{"formula": "Al4TeSeS2", "sg": "P3m1", "xc": "optB88-vdW", "cell volume V [Å³]": 201.5, "number of atoms in the cell": 8, "volume per atom [Å³]": 25.19}
{"formula": "GaAl4As5", "sg": "I-4m2", "xc": "r2SCAN", "cell volume V (20 atoms) [Å³]": 457.2, "volume per atom [Å³]": 22.86}
{"formula": "brookite TiO2", "sg": "Pbca", "xc": "PBEsol", "cell volume V (Z = 8) [Å³]": 255.7, "volume per atom [Å³]": 10.65}
{"formula": "Rb2AgVS4", "sg": "Fddd", "xc": "HSE06", "cell volume V [Å³]": 1881, "number of atoms in the cell": 64, "volume per atom [Å³]": 29.39}
{"formula": "NaGeAs", "sg": "P63mc", "xc": "AM05", "cell volume V [Å³]": 141.3, "number of formula units Z": 2}
{"formula": "Ga3AlN3Sb", "sg": "P3m1", "xc": "PBE", "cell volume V (Z = 1) [Å³]": 126.3, "volume per atom [Å³]": 15.79}
{"formula": "Ag5Al", "sg": "P4/mmm", "xc": "r2SCAN+SOC", "cell volume V (6 atoms) [Å³]": 101.3, "volume per atom [Å³]": 16.89}
{"formula": "Ni2Cu3Bi3", "sg": "C2/m", "xc": "r2SCAN+rVV10", "cell volume V (64 atoms) [Å³]": 1173, "volume per atom [Å³]": 18.33}
{"formula": "Be3(BO3)(CO3)(OH)", "sg": "P21", "xc": "HSE06", "cell volume V (26 atoms) [Å³]": 280.8}
{"formula": "Fe5Co2Ni", "sg": "F222", "xc": "PBEsol", "cell volume V (32 atoms) [Å³]": 350.4, "volume per atom [Å³]": 10.95}
{"formula": "SiS2 (silicon disulfide)", "sg": "Ibam", "xc": "HSE06", "cell volume V [Å³]": 381.7, "number of formula units Z": 4, "volume per atom [Å³]": 31.81}
{"formula": "Zn3GaAlSe6", "sg": "R3m", "xc": "r2SCAN+D4", "cell volume V (hexagonal axes, 33 atoms) [Å³]": 741.8}
{"formula": "CuBiO2", "sg": "C2/m", "xc": "OFR2", "cell volume V (Z = 4) [Å³]": 269.5}
{"formula": "MnGeSe3", "sg": "Cmcm", "xc": "PBEsol", "cell volume V [Å³]": 401.3, "number of formula units Z": 4, "volume per atom [Å³]": 20.07}
{"formula": "NaInS2", "sg": "R-3m", "xc": "r2SCAN", "cell volume V (hexagonal axes) [Å³]": 251.8, "number of atoms in the cell": 12, "volume per atom [Å³]": 20.98}
{"formula": "Sr2CoScAsO3", "sg": "P4/nmm", "xc": "r2SCAN", "cell volume V [Å³]": 253.4, "number of formula units Z": 2}
{"formula": "Ga5As2Sb3", "sg": "Imm2", "xc": "PET-OMat-S (machine-learned potential)", "cell volume V [Å³]": 548.3, "number of formula units Z": 2}
{"formula": "InGaNAs", "sg": "P3m1", "xc": "PET-OMat-S (machine-learned potential)", "cell volume V [Å³]": 78.68, "number of formula units Z": 1, "volume per atom [Å³]": 19.67}
{"formula": "HfCuZn", "sg": "P-62m", "xc": "r2SCAN", "cell volume V [Å³]": 140.5, "number of formula units Z": 3, "volume per atom [Å³]": 15.61}
{"formula": "MnGa2", "sg": "P4/mmm", "xc": "r2SCAN", "cell volume V [Å³]": 48.80, "number of atoms in the cell": 3}
{"formula": "AlRh6Si4", "sg": "P-6m2", "xc": "HSE06", "cell volume V [Å³]": 150.4, "number of formula units Z": 1, "volume per atom [Å³]": 13.68}
{"formula": "HgZnC2O6", "sg": "R-3", "xc": "PBE", "cell volume V (hexagonal axes) [Å³]": 338.2, "number of atoms in the cell": 30, "volume per atom [Å³]": 11.27}
{"formula": "Ba3Sr2Ta4O15", "sg": "P-3m1", "xc": "r2SCAN", "cell volume V [Å³]": 333.8, "number of formula units Z": 1}
{"formula": "TiNbCo6", "sg": "P4/mmm", "xc": "SevenNet-0 (machine-learned potential)", "cell volume V (8 atoms) [Å³]": 94.95}